First-principles data

crystal	symmetry	case	theory	remark	result
rhombohedral VAl₂GaO₆	R3, no. 146	-	r²SCAN+U	-	phonon contribution to the Helmholtz free energy (T = 50 K) 81 meV atom⁻¹; phonon contribution to the Helmholtz free energy (T = 100 K) 81 meV atom⁻¹; phonon contribution to the Helmholtz free energy (T = 200 K) 76 meV atom⁻¹; phonon contribution to the Helmholtz free energy (T = 298 K) 66 meV atom⁻¹; phonon contribution to the Helmholtz free energy (T = 600 K) 0.0 meV atom⁻¹; phonon contribution to the Helmholtz free energy (T = 1000 K) -140 meV atom⁻¹
triclinic PuTh₉O₂₀	P1̄, no. 2	-	r²SCAN+U	-	calculated band gap Eg 2.2 eV
Sc4Co3Pt	R-3m	-	DFT (r2SCAN)	-	PDOS(EF) of scandium 3d orbitals per eV per atom of Sc 0.31; PDOS(EF) of cobalt 3d orbitals per eV per atom of Co 0.13; PDOS(EF) of platinum 5d orbitals per eV per atom of Pt 0.062
monoclinic CsCl₄	P2₁/c, no. 14	-	r²SCAN+rVV10 shifted to the HSE06 gap	-	long-wavelength refractive index 1.97; electronic dielectric constant 3.88; n(589 nm) 2.08; static electronic birefringence 0.614; optical birefringence at 589 nm 0.750; Abbe value 11
tetragonal ordered Ba₀.₈Sr₀.₂SnO₃(001)	P4/mmm, no. 123	terminated by SnO₂ over SrO, from the bulk band edges	DFT (r2SCAN)	-	CBM depth below vacuum 4.0 eV
orthorhombic HfCuBa₂Se₅	Cmc2₁, no. 36	-	r²SCAN+rVV10	-	electronic DOS at the Fermi energy 0.42 per eV per atom
monoclinic GaAgP₂S₆	C2, no. 5	-	r²SCAN+rVV10 and r²SCAN	signs depend on the cell's orientation	d34 1.6 pC/N; d36 -0.2 pC/N
monoclinic CdAg₂SiSeS₃	Cm, no. 8	-	perturbation theory (r²SCAN)	-	electronic dielectric constant supplied to AMSET 6.2
In4AsPSb2	Cm	+1.2% shear strain between [010] and [100]	DFT (r2SCAN)	-	E(ε) − E(0) 0.284 meV atom⁻¹; shear stress τ 0.244 GPa
α-Cr₂CaO₄	-	absolute temperature 300 K	r²SCAN+U	-	median speed of heat-carrying phonons along the lowest-κ direction 3.0 km/s; median lifetime of the phonons responsible for heat conduction along the hardest heat-flow direction 15 ps
orthorhombic WYN₂	Pnma, no. 62	-	hybrid DFT (HSE06)	-	calculated Eg (with SOC) 0.00 eV
BaAg2SiSe2S2	C2	-	r²SCAN+rVV10 and r²SCAN	-	electron Fröhlich coupling constant 0.992; polaron binding energy E_pol (electron) 21 meV; conduction-band polaron mass 0.29 m_0; dimensionless Fröhlich hole–phonon coupling constant 1.27; binding energy E_pol of a hole polaron 27 meV; hole effective mass including the polaron correction 0.51 m_0
monoclinic Ta₂CrSeS₅	Cm, no. 8	-	hybrid DFT (HSE06)	-	calculated bandgap Eg for a single spin orientation 1.82 eV
monoclinic AsP₃	Cm, no. 8	conduction electrons	r²SCAN + SOC	The undoped crystal's own electrons and holes change the coefficient by 10 μV/K or more up to 10¹⁸ per cm³ at 300 K, up to 10²⁰ at 600 K and up to 10²⁰ at 900 K, and the second set's often at heavier doping and lower temperature too. Those values hang on the gap, and on giving electrons and holes the same relaxation time. r2SCAN usually makes a gap too narrow. HSE06 gives these bands a gap of 0.55 eV	S at carrier concentration 1e+18 cm⁻³ and T = 300 K -262 μV K⁻¹; S at carrier concentration 1e+19 cm⁻³ and T = 300 K -299 μV K⁻¹; S at carrier concentration 1e+20 cm⁻³ and T = 300 K -141 μV K⁻¹; S at carrier concentration 1e+21 cm⁻³ and T = 300 K -43 μV K⁻¹
orthorhombic AuLaOSe(023)	Cmme, no. 67	terminated by Se over La, from the bulk band edges	DFT (r2SCAN)	-	CBM depth below vacuum 3.4 eV
Y2Mo3O12	C2/c	-	DFT (r2SCAN)	-	EFG tensor eigenvalue Vzz for Y -2.07 ×10²¹ V/m²; Y-site field-gradient asymmetry parameter 0.39